First-principles data

KIrTe2 (R-3m), temperature: 300; PET-OMat, anharmonic (SCPH), on a structure that the potential relaxed and DFT didn't; lowest static phonon frequency in the supercell at 300 K (SCPH, machine-learned potential): 21 1/cm; static frequency of the softest cell-doubling mode at 300 K (SCPH, machine-learned potential): 21 1/cm; lowest static optical phonon frequency at Γ, if that mode is polar (SCPH, ML potential, 300 K): 75 1/cm; degree of anharmonicity σ at 300 K from SCPH with a machine-learning potential: 0.20; F_vib(300 K, SCPH, MLIP): -47.4 meV/atom; lowest temperature of dynamical stability from SCPH with an MLIP: 0.0 K
MgMoO4 (magnesium molybdenum oxide) (Cmcm, no. 63), temperature: 300; PET-OMAD, anharmonic (SCPH) (on a structure that the potential relaxed and DFT didn't); lowest static phonon frequency in the supercell at 300 K (SCPH, machine-learned potential): 59 1/cm; static frequency of the softest cell-doubling mode at 300 K (SCPH, machine-learned potential): 79 1/cm; degree of anharmonicity σ at 300 K from SCPH with a machine-learning potential: 0.19; F_vib(300 K, SCPH, MLIP): 47.2 meV/atom; lowest temperature of dynamical stability from SCPH with an MLIP: 0.0 K
intermetallic LaZn2Ga2 (I4/mmm, no. 139), temperature: 300; PET-OMat, anharmonic (SCPH), on a structure that the potential relaxed and DFT didn't; lowest static phonon frequency in the supercell at 300 K (SCPH, machine-learned potential): 39 1/cm; static frequency of the softest cell-doubling mode at 300 K (SCPH, machine-learned potential): 50 1/cm; degree of anharmonicity at 300 K with zero-point vibrations included (SCPH, ML potential): 0.26; F_vib(300 K, SCPH, MLIP): -42.7 meV/atom; lowest temperature of dynamical stability from SCPH with an MLIP: 0.0 K; anharmonicity measure σ^A at 300 K without zero-point motion (SCPH, machine-learned potential): 0.25
calcite-type GaBO3, temperature: 300; PET-MAD, anharmonic (SCPH), on a structure that the potential relaxed and DFT didn't; lowest static phonon frequency in the supercell at 300 K (SCPH, machine-learned potential): 104 1/cm; static frequency of the softest cell-doubling mode at 300 K (SCPH, machine-learned potential): 136 1/cm; lowest static optical phonon frequency at Γ, if that mode is polar (SCPH, ML potential, 300 K): 213 1/cm; degree of anharmonicity σ at 300 K from SCPH with a machine-learning potential: 0.21; F_vib(300 K, SCPH, MLIP): 86.6 meV/atom; lowest temperature of dynamical stability from SCPH with an MLIP: 0.0 K
RbNa5As2 (P4/mmm), temperature: 300; PET-OMAD, anharmonic (SCPH) (on a structure that the potential relaxed and DFT didn't); lowest static phonon frequency in the supercell at 300 K (SCPH, machine-learned potential): -22 1/cm; static frequency of the softest cell-doubling mode at 300 K (SCPH, machine-learned potential): -22 1/cm; lowest static optical phonon frequency at Γ, if that mode is polar (SCPH, ML potential, 300 K): 24 1/cm; degree of anharmonicity σ at 300 K from SCPH with a machine-learning potential: 0.38
ZnAl2SnAs4 (zinc aluminum tin arsenide) (I-4, no. 82), temperature: 300; PET-MAD, anharmonic (SCPH), on a structure that the potential relaxed and DFT didn't; lowest static phonon frequency in the supercell at 300 K (SCPH, machine-learned potential): 43 1/cm; static frequency of the softest cell-doubling mode at 300 K (SCPH, machine-learned potential): 57 1/cm; lowest static optical phonon frequency at Γ, if that mode is polar (SCPH, ML potential, 300 K): 79 1/cm; degree of anharmonicity σ at 300 K from SCPH with a machine-learning potential: 0.18; F_vib(300 K, SCPH, MLIP): -12.7 meV/atom; lowest temperature of dynamical stability from SCPH with an MLIP: 0.0 K
CrThP2O8 (P-1, no. 2), temperature: 300; PET-OMat, anharmonic (SCPH), on a structure that the potential relaxed and DFT didn't; lowest static phonon frequency in the supercell at 300 K (SCPH, machine-learned potential): 48 1/cm; static frequency of the softest cell-doubling mode at 300 K (SCPH, machine-learned potential): 48 1/cm; degree of anharmonicity at 300 K with zero-point vibrations included (SCPH, ML potential): 0.20; F_vib(300 K, SCPH, MLIP): 58.6 meV/atom; lowest temperature of dynamical stability from SCPH with an MLIP: 0.0 K; anharmonicity measure σ^A at 300 K without zero-point motion (SCPH, machine-learned potential): 0.19
Ni2P3S (P-1), temperature: 300; PET-MAD, anharmonic (SCPH), on a structure that the potential relaxed and DFT didn't; lowest static phonon frequency in the supercell at 300 K (SCPH, machine-learned potential): 43 1/cm; static frequency of the softest cell-doubling mode at 300 K (SCPH, machine-learned potential): 43 1/cm; degree of anharmonicity at 300 K with zero-point vibrations included (SCPH, ML potential): 0.17; F_vib(300 K, SCPH, MLIP): 24.5 meV/atom; lowest temperature of dynamical stability from SCPH with an MLIP: 0.0 K
CdSc2S4 (cadmium scandium sulfide) (Fd-3m, no. 227), temperature: 300; PET-OMAD, anharmonic (SCPH), on a structure that the potential relaxed and DFT didn't; lowest static phonon frequency in the supercell at 300 K (SCPH, machine-learned potential): 47 1/cm; static frequency of the softest cell-doubling mode at 300 K (SCPH, machine-learned potential): 47 1/cm; lowest static optical phonon frequency at Γ, if that mode is polar (SCPH, ML potential, 300 K): 79 1/cm; F_vib(300 K, SCPH, MLIP): -6.2 meV/atom; lowest temperature of dynamical stability from SCPH with an MLIP: 0.0 K
CaAg2HgCl6 (calcium silver mercury chloride) (R-3, no. 148), temperature: 300; PET-OMAD, anharmonic (SCPH) (on a structure that the potential relaxed and DFT didn't); lowest static phonon frequency in the supercell at 300 K (SCPH, machine-learned potential): 16 1/cm; static frequency of the softest cell-doubling mode at 300 K (SCPH, machine-learned potential): 18 1/cm; degree of anharmonicity σ at 300 K from SCPH with a machine-learning potential: 0.47; F_vib(300 K, SCPH, MLIP): -57.5 meV/atom; lowest temperature of dynamical stability from SCPH with an MLIP: 0.0 K
Cs2PoI6 (Fm-3m, no. 225), temperature: 300; PET-MAD, anharmonic (SCPH) (on a structure that the potential relaxed and DFT didn't); lowest static phonon frequency in the supercell at 300 K (SCPH, machine-learned potential): 14 1/cm; static frequency of the softest cell-doubling mode at 300 K (SCPH, machine-learned potential): 16 1/cm; degree of anharmonicity σ at 300 K from SCPH with a machine-learning potential: 0.32; F_vib(300 K, SCPH, MLIP): -109.5 meV/atom; lowest temperature of dynamical stability from SCPH with an MLIP: 0.0 K
CsScO2 (cesium scandium oxide) (Fd-3m, no. 227), temperature: 300; PET-OMAD, anharmonic (SCPH) (on a structure that the potential relaxed and DFT didn't); lowest static phonon frequency in the supercell at 300 K (SCPH, machine-learned potential): -79 1/cm; static frequency of the softest cell-doubling mode at 300 K (SCPH, machine-learned potential): -78 1/cm; degree of anharmonicity σ at 300 K from SCPH with a machine-learning potential: 0.59